First-principles data

Q: What does SOGGA give for MnFe₂Co₃ (space group Cmmm)?
A: The magnetic moment is 12.17 μB/formula unit.

Q: What does r2SCAN+rVV10 give for Ti₃CTe (space group Pnma)?
A: The magnetic moment is 0.00 μB/formula unit.

Task: estimate the r²SCAN result for WMo₃Fe₈ (space group R3m).
Answer: magnetic moment 20.95 μB/formula unit

Task: estimate the r²SCAN result for BaTeF (space group P2₁/c).
Answer: magnetic moment 0.00 μB/formula unit

Q: What does rVV10 give for pyrite-type NiS₂ (remark: in its own antiferromagnetic order)?
A: The magnetic moment is 0.00 μB/formula unit.

Q: What does r²SCAN give for PbHgO₃ (space group R-3c)?
A: The magnetic moment is 0.00 μB/formula unit.

Task: estimate the r²SCAN result for SrNiCuGe₂ (space group I-4m2).
Answer: magnetic moment 0.00 μB/formula unit

Q: What does r²SCAN give for Cr2SbTe6 (space group P-31m) (remark: not the ground state)?
A: The magnetic moment is 4.71 μB/formula unit.

Task: estimate the rSCAN result for Cr₃Hf₂ZrN₆ (space group Amm2) (remark: another spin order may be lower).
Answer: magnetic moment 8.35 μB/formula unit

Task: estimate the r²SCAN result for Ga3Ge2 (space group I4/mmm).
Answer: magnetic moment 0.00 μB/formula unit

Q: What does r2SCAN+rVV10 give for Sc₅Sb₄Te (space group C2/m)?
A: The magnetic moment is 0.00 μB/formula unit.

Task: estimate the r²SCAN result for TbB₂C₂ (space group P4/mbm) (remark: 4f moments left out).
Answer: magnetic moment 0.00 μB/formula unit